Simulation summary

r2SCAN with HSE06 band edges run on SiGe(100) covered by Ni2Si finished: electron injection barrier = 0.745 eV, hole injection barrier = 0.289 eV
r2SCAN with HSE06 band edges run on diamond(110) covered by V3Si (remark: this method failed its lab check) finished: electron injection barrier = 4.06 eV, hole injection barrier = 1.24 eV